DFT results

Crystal  Space group  Method  Result
monazite-type strontium chromate  -  r²SCAN  volume of the conventional unit cell 343.7 Å³; number of atoms in the cell 24
orthorhombic Sc₂Zn  Cmcm  r²SCAN  cell volume V (Z = 4) 245.6 Å³
monoclinic WMoO₆  Pm  vdW-DF-C09  cell volume 98.37 Å³; number of atoms in the cell 8; volume per atom 12.30 Å³
triclinic AgSn₁₂Si₁₆P₃  P1  r²SCAN  unit cell volume (Z = 1) 800.6 Å³
Cs2Zn3S4  Ibam  r²SCAN  unit cell volume (Z = 4) 926.6 Å³
monoclinic Hg₃Zn₄Te₇  Cm  HSE06  cell volume (28 atoms) 883.4 Å³
tetragonal HfZrC₂  P4/mmm  PBE  conventional cell volume 50.63 Å³; number of formula units Z 1
cubic Ba₂TbSbO₆  Fm3̄m  r²SCAN  volume of the unit cell (Z = 4) 605.2 Å³
Ca6GeO8  Fm-3m  HSE06  unit-cell volume 831.0 Å³; number of atoms in the cell 60
tetragonal YCuP₂  I4̄m2  PET-OMat-S (machine-learned potential)  unit cell volume (Z = 2) 142.0 Å³
trigonal SrGeTeO₆  P312  HSE06  conventional cell volume (9 atoms) 121.3 Å³
tetragonal CaAgTe₂  P4/mmm  PBEsol  cell volume V (4 atoms) 110.4 Å³
monoclinic NiSO₃F  P2₁/c  PBE+U  unit-cell volume (24 atoms) 308.9 Å³; volume per atom 12.87 Å³
SnGeO4  Cmmm  PET-OMat-S (machine-learned potential)  volume of the conventional unit cell 134.0 Å³; number of formula units Z 2
TlBF4  I41/amd  HSE06  volume of the unit cell (24 atoms) 390.0 Å³
rhombohedral NaPrS₂  R3̄m  PBEsol  cell volume V (hexagonal axes, 12 atoms) 281.5 Å³